1. Tm2Cd6Zn in C2/m: r2SCAN density 9.29 g/cm³, energy above competing phases 23 meV/atom, states at Fermi level 0.31 per eV per atom
2. Lu2Tc2O7 in Fd-3m: r2SCAN density 8.43 g/cm³, energy above competing phases -30 meV/atom, cohesive energy 6.44 eV/atom